Crystal	Space group	Case	Functional	Remark	Result
V2RhSe4	C2/m	-	r2SCAN	-	energy above the ground-state hull 42 meV atom⁻¹; atomization energy per atom 4.38 eV per atom; N(E_F) 0.44 per eV per atom; unrenormalised electronic heat capacity coefficient 7.28 mJ/(mol K²); ρ 6.60 g/cm3
orthorhombic ZnSiN2	Pna21	-	r2SCAN	-	heat capacity C_v at 50 K 6.0 J/(mol K); heat capacity C_v at 100 K 20.4 J/(mol K); heat capacity C_v at 200 K 44.8 J/(mol K); heat capacity C_v at 298 K 62.8 J/(mol K); heat capacity C_v at 600 K 86.4 J/(mol K); heat capacity C_v at 1000 K 94.4 J/(mol K)
Zn3IrTi4	P4/mmm	on the lattice of Sc4IrZn3	PBEsol+DMFT	-	Sommerfeld constant 21.176 mJ/(mol K²)
CuMgSr	P-62m	-	r2SCAN	-	energy above the ground-state hull 71 meV atom⁻¹; atomization energy per atom 2.50 eV per atom; N(E_F) 0.68 per eV per atom; unrenormalised electronic heat capacity coefficient 4.83 mJ/(mol K²); ρ 3.77 g/cm3
Ir2Ca2Si	C2/c	-	r2SCAN	-	energy above the ground-state hull 0.0 meV atom⁻¹; atomization energy per atom 5.42 eV per atom; N(E_F) 0.23 per eV per atom; unrenormalised electronic heat capacity coefficient 2.65 mJ/(mol K²); ρ 8.11 g/cm3; formation enthalpy with spin-orbit coupling -0.790 eV per atom
Pd6Ce3Sb5	Pmmn	-	r2SCAN	-	energy above the ground-state hull 0.0 meV atom⁻¹; atomization energy per atom 4.46 eV per atom; N(E_F) 0.56 per eV per atom; unrenormalised electronic heat capacity coefficient 18.3 mJ/(mol K²); ρ 9.00 g/cm3; formation enthalpy with spin-orbit coupling -0.939 eV per atom
Zn-doped Ag3Sn (Zn on 1/6 Sn sites)	-	-	r2SCAN	-	(V_compound − V_elements)/V_elements -4.54 %; enthalpy of formation -0.00803 eV/atom; E_hull (compound itself excluded from the hull) 0.0057 eV/atom
Au4Cs7At	Cm	-	r2SCAN	-	energy above the ground-state hull 55 meV atom⁻¹; N(E_F) 0.72 per eV per atom; unrenormalised electronic heat capacity coefficient 20.4 mJ/(mol K²); ρ 4.91 g/cm3; formation enthalpy with spin-orbit coupling -0.411 eV per atom
WNbSe2Te2	P-6m2	-	PBEsol+DMFT	-	Sommerfeld constant 21.780 mJ/(mol K²)
BAM (aluminum magnesium boride) (MgAlB14)	-	-	r2SCAN	-	vibrational entropy at 50 K 3 J/(mol K); vibrational entropy at 100 K 16 J/(mol K); vibrational entropy at 200 K 66 J/(mol K); vibrational entropy at 298 K 128 J/(mol K); vibrational entropy at 600 K 317 J/(mol K); vibrational entropy at 1000 K 496 J/(mol K)
AuPd8Ge2	Immm	-	r2SCAN	-	energy above the ground-state hull 27 meV atom⁻¹; atomization energy per atom 4.32 eV per atom; N(E_F) 0.40 per eV per atom; unrenormalised electronic heat capacity coefficient 10.4 mJ/(mol K²); ρ 11.71 g/cm3; formation enthalpy with spin-orbit coupling -0.317 eV per atom
PdNaPS4	I4/mcm	-	r2SCAN	-	heat capacity C_v at 50 K 46.2 J/(mol K); heat capacity C_v at 100 K 88.9 J/(mol K); heat capacity C_v at 200 K 133.0 J/(mol K); heat capacity C_v at 298 K 151.2 J/(mol K); heat capacity C_v at 600 K 168.0 J/(mol K); heat capacity C_v at 1000 K 172.2 J/(mol K)
Al3BP4	Cm	-	r2SCAN	-	average linear thermal expansion coefficient at room temperature 3.562 10⁻⁶/K; overall Grueneisen parameter (T = 300 K) 0.589; isobaric heat capacity C_p at room temperature 157.36 J/(mol K); entropy at 298.15 K 148.24 J/(mol K)
Sn-doped Ni3Ga7 (Sn on 6/14 Ga sites)	-	-	r2SCAN	it fails the test of stability	(V_compound − V_elements)/V_elements -11.6 %; enthalpy of formation -0.174 eV/atom; E_hull (compound itself excluded from the hull) 0.13 eV/atom
Co8Ir3Fe3	Cmmm	-3% uniaxial strain along [010]	PBEsol+DMFT	-	Sommerfeld constant 134.86 mJ/(mol K²)
PdRb4SbCl12	P4/mmm	-	r2SCAN+rVV10	-	energy above the ground-state hull 0.0 meV atom⁻¹; atomization energy per atom 3.04 eV per atom; N(E_F) 0.23 per eV per atom; unrenormalised electronic heat capacity coefficient 9.9 mJ/(mol K²); ρ 3.39 g/cm3; formation enthalpy with spin-orbit coupling -1.573 eV per atom